Task: estimate the r2SCAN result for Ba3Ge4Si2 in C2/m.
Answer: interband ε2 (3 eV) 16 and interband ε2 (5 eV) 8.4

Task: estimate the r2SCAN result for CuHf2B2 in Cmmm.
Answer: interband ε2 (3 eV) 11 and interband ε2 (5 eV) 10

Q: What does r2SCAN+rVV10 give for AgCu$_{2}$SbTe$_{4}$ in I$\bar{4}$2m, no. 121?
A: The interband ε2 (3 eV) is 8.9 and the interband ε2 (5 eV) is 6.6.

Task: estimate the r2SCAN result for Ti$_{6}$CrRh$_{5}$ in Cmmm, no. 65.
Answer: interband ε2 (3 eV) 16 and interband ε2 (5 eV) 12

Q: What does r2SCAN give for FePdAu$_{2}$ in P4/mmm, no. 123?
A: The interband ε2 (3 eV) is 12 and the interband ε2 (5 eV) is 5.6.

Q: What does r2SCAN give for Pd$_{4}$Cu$_{3}$ in R$\bar{3}$m, no. 166?
A: The interband ε2 (3 eV) is 10 and the interband ε2 (5 eV) is 5.7.

Q: What does r2SCAN give for Pd$_{8}$CuTe$_{2}$ in Immm, no. 71?
A: The interband ε2 (3 eV) is 10 and the interband ε2 (5 eV) is 5.6.

Q: What does r2SCAN give for Sc$_{6}$RuP$_{2}$ in P$\bar{6}$2m, no. 189?
A: The interband ε2 (3 eV) is 12 and the interband ε2 (5 eV) is 8.3.

Q: What does r2SCAN give for Th$_{6}$Mn$_{23}$ in Fm$\bar{3}$m, no. 225?
A: The interband ε2 (3 eV) is 12 and the interband ε2 (5 eV) is 8.5.

Q: What does r2SCAN give for Ni$_{3}$VS$_{4}$ in P$\bar{4}$3m, no. 215?
A: The interband ε2 (0.5 eV) is 19, the interband ε2 (0.75 eV) is 18, the interband ε2 (1 eV) is 14, the interband ε2 (1.25 eV) is 5.9, the interband ε2 (1.5 eV) is 4.8 and the interband ε2 (2 eV) is 8.7.

Task: estimate the r2SCAN result for La$_{2}$Pt$_{3}$InGa$_{4}$ in P$\bar{4}$m2, no. 115.
Answer: interband ε2 (3 eV) 9.4 and interband ε2 (5 eV) 8.2

Q: What does r2SCAN give for TaNi$_{9}$Sn$_{2}$ in P4/mmm, no. 123?
A: The interband ε2 (0.5 eV) is 31, the interband ε2 (0.75 eV) is 64, the interband ε2 (1 eV) is 61, the interband ε2 (1.25 eV) is 65, the interband ε2 (1.5 eV) is 46 and the interband ε2 (2 eV) is 24.

Task: estimate the r2SCAN result for AuZnAl$_{4}$ in P4/mmm, no. 123.
Answer: interband ε2 (0.5 eV) 78, interband ε2 (0.75 eV) 36, interband ε2 (1 eV) 14, interband ε2 (1.25 eV) 9.2, interband ε2 (1.5 eV) 7.8 and interband ε2 (2 eV) 14

Q: What does r2SCAN give for Pd$_{3}$Zn$_{2}$Al in P$\bar{3}$m1, no. 164?
A: The interband ε2 (0.5 eV) is 34, the interband ε2 (0.75 eV) is 10, the interband ε2 (1 eV) is 4.9, the interband ε2 (1.25 eV) is 3.0, the interband ε2 (1.5 eV) is 2.3 and the interband ε2 (2 eV) is 3.7.

Task: estimate the r2SCAN result for Ca$_{2}$Au$_{5}$Ga$_{2}$ in P4/mmm, no. 123.
Answer: interband ε2 (3 eV) 6.6 and interband ε2 (5 eV) 4.5

Task: estimate the r2SCAN result for Th2Ga in I4/mcm.
Answer: interband ε2 (0.5 eV) 128, interband ε2 (0.75 eV) 95, interband ε2 (1 eV) 73, interband ε2 (1.25 eV) 53, interband ε2 (1.5 eV) 37 and interband ε2 (2 eV) 27

Task: estimate the r2SCAN result for Ca$_{4}$AuIn in C2/c, no. 15.
Answer: interband ε2 (0.5 eV) 73, interband ε2 (0.75 eV) 46, interband ε2 (1 eV) 31, interband ε2 (1.25 eV) 20, interband ε2 (1.5 eV) 16 and interband ε2 (2 eV) 8.5

Task: estimate the r2SCAN+rVV10 result for La8Ir3Te4S in R-3m.
Answer: interband ε2 (0.5 eV) 26, interband ε2 (0.75 eV) 11, interband ε2 (1 eV) 6.4, interband ε2 (1.25 eV) 4.9, interband ε2 (1.5 eV) 4.8 and interband ε2 (2 eV) 4.2

Q: What does r2SCAN give for Sr$_{2}$MgZn$_{4}$Sn$_{3}$ in P$\bar{4}$m2, no. 115?
A: The interband ε2 (3 eV) is 21 and the interband ε2 (5 eV) is 4.8.

Task: estimate the r2SCAN result for La$_{2}$TiPt$_{4}$Si$_{3}$ in P$\bar{4}$m2, no. 115.
Answer: interband ε2 (3 eV) 13 and interband ε2 (5 eV) 9.7

Q: What does r2SCAN give for Hf$_{3}$Se$_{4}$ in C2/m, no. 12?
A: The interband ε2 (0.5 eV) is 31, the interband ε2 (0.75 eV) is 29, the interband ε2 (1 eV) is 21, the interband ε2 (1.25 eV) is 18, the interband ε2 (1.5 eV) is 12 and the interband ε2 (2 eV) is 4.3.

Q: What does r2SCAN+rVV10 give for SrSn$_{2}$As$_{2}$ in R$\bar{3}$m, no. 166?
A: The interband ε2 (0.5 eV) is 3.4, the interband ε2 (0.75 eV) is 5.6, the interband ε2 (1 eV) is 8.3, the interband ε2 (1.25 eV) is 13, the interband ε2 (1.5 eV) is 15 and the interband ε2 (2 eV) is 14.

Task: estimate the r2SCAN result for LaZrSn in P4/nmm, no. 129.
Answer: interband ε2 (3 eV) 13 and interband ε2 (5 eV) 6.8

Q: What does r2SCAN give for BaRuAuP in P4/nmm, no. 129?
A: The interband ε2 (3 eV) is 10 and the interband ε2 (5 eV) is 6.7.